{"compound": "RbKTi4(PO4)6", "space_group": "R-3", "method": "DFT-r2SCAN", "effective mass of conduction electrons within the a–b plane [m0]": 12, "electron mass parallel to the c-axis [m0]": 9.7}